Computed values

| Compound | Symmetry | Case | Theory | Result | experiment |
|---|---|---|---|---|---|
| MoB2O6 | Cm | - | r²SCAN+rVV10 | ρ 3.20 g/cm^3; energy relative to the most stable decomposition products 63 meV atom⁻¹; E_coh 6.27 eV atom⁻¹ | - |
| BaAu2Se2 | No. 92 | - | r²SCAN+rVV10 | ρ 7.95 g/cm^3; energy relative to the most stable decomposition products 19 meV atom⁻¹; E_coh 4.03 eV atom⁻¹ | - |
| CrOF3 (chromium oxide trifluoride) | No. 8 | - | r²SCAN+U | ρ 2.50 g/cm^3; energy relative to the most stable decomposition products 338 meV atom⁻¹ | - |
| Tl2Ti2F9 | P1 | - | r²SCAN+U | ρ 5.20 g/cm^3; energy relative to the most stable decomposition products 51 meV atom⁻¹ | - |
| Hf8Hg5C7 | R-3m | - | r²SCAN+rVV10 | ρ 13.56 g/cm^3; energy relative to the most stable decomposition products 7 meV atom⁻¹; E_coh 6.38 eV atom⁻¹; density of states at the Fermi level 0.38 per eV per atom | - |
| ZrCuGe | I4/mmm | - | r²SCAN | ρ 7.71 g/cm^3; energy relative to the most stable decomposition products -44 meV atom⁻¹; E_coh 5.13 eV atom⁻¹; density of states at the Fermi level 0.27 per eV per atom | - |
| AlAsO3 (aluminum arsenite) | No. 14 | - | r²SCAN+rVV10 | ρ 3.66 g/cm^3; energy relative to the most stable decomposition products 75 meV atom⁻¹; E_coh 5.33 eV atom⁻¹ | - |
| TiNbAlB6 | No. 187 | ISPIN = 1 | r²SCAN | ρ 4.95 g/cm^3; E_coh 6.39 eV atom⁻¹; density of states at the Fermi level 0.17 per eV per atom | - |
| ZrAuAl | P63/mmc | - | r²SCAN | ρ 9.47 g/cm^3; E_coh 4.89 eV atom⁻¹; density of states at the Fermi level 0.55 per eV per atom | - |
| Hg3SO4 | Cm | - | r²SCAN+rVV10 | ρ 8.27 g/cm^3; energy relative to the most stable decomposition products 14 meV atom⁻¹; E_coh 3.02 eV atom⁻¹ | - |
| RbScO2 | No. 194 | - | r²SCAN+rVV10 | ρ 4.67 g/cm^3; E_coh 5.69 eV atom⁻¹ | - |
| Mg7H12F2 | No. 8 | - | r²SCAN | ρ 1.14 g/cm^3; energy relative to the most stable decomposition products 60 meV atom⁻¹; E_coh 2.70 eV atom⁻¹ | - |
| KCl3 (potassium trichloride) | No. 14 | - | r²SCAN+rVV10 | ρ 2.18 g/cm^3; E_coh 2.47 eV atom⁻¹ | - |
| CoCuBe2 | No. 225 | - | r²SCAN | ρ 6.45 g/cm^3; energy relative to the most stable decomposition products 29 meV atom⁻¹; E_coh 4.23 eV atom⁻¹; density of states at the Fermi level 0.23 per eV per atom | - |
| Mo9H11 | No. 166 | - | r²SCAN | ρ 8.84 g/cm^3; energy relative to the most stable decomposition products 19 meV atom⁻¹; E_coh 3.80 eV atom⁻¹; density of states at the Fermi level 0.37 per eV per atom | - |
| La3InC | No. 221 | - | GGA-PBE | ρ 6.25 g/cm^3; energy relative to the most stable decomposition products -34 meV atom⁻¹; E_coh 4.90 eV atom⁻¹; density of states at the Fermi level 0.73 per eV per atom | - |
| rock-salt PbTe | Fm-3m | - | GGA-PBEsol | ρ 8.32 g/cm^3 | density = 8.16 g/cm³ (altaite, 293 K) |
| GaAl3 | Pm-3m | - | r²SCAN | ρ 3.88 g/cm^3; energy relative to the most stable decomposition products 57 meV atom⁻¹; E_coh 3.35 eV atom⁻¹; density of states at the Fermi level 0.42 per eV per atom | - |
| CaMgNiAl3 | No. 63 | - | r²SCAN | ρ 3.03 g/cm^3; energy relative to the most stable decomposition products 31 meV atom⁻¹; E_coh 3.59 eV atom⁻¹; density of states at the Fermi level 0.34 per eV per atom | - |
| Cs3FeO(PO4) | No. 9 | - | r²SCAN+U | ρ 4.25 g/cm^3; energy relative to the most stable decomposition products 128 meV atom⁻¹ | - |
| TaBeB | No. 194 | - | r²SCAN | ρ 11.26 g/cm^3; E_coh 6.69 eV atom⁻¹; density of states at the Fermi level 0.08 per eV per atom | - |
| CaGa2Ge2 | No. 139 | - | r²SCAN | ρ 5.08 g/cm^3; E_coh 3.32 eV atom⁻¹; density of states at the Fermi level 0.35 per eV per atom | - |
| Zr3Al4C6 | No. 166 | - | r²SCAN | ρ 4.76 g/cm^3; E_coh 6.52 eV atom⁻¹; density of states at the Fermi level 0.147 per eV per atom | - |
| Heusler LuPd2Pb | - | - | r²SCAN | ρ 12.72 g/cm^3; energy relative to the most stable decomposition products 13 meV atom⁻¹; E_coh 4.54 eV atom⁻¹; density of states at the Fermi level 0.42 per eV per atom | - |